First-principles data

Li2CaPbCl6 (space group R3) (-1.5% uniaxial strain along [0001]) was studied in r²SCAN-L (remark: doubtful), where its hole mass (harmonic mean over directions) equals 2.852 m_e.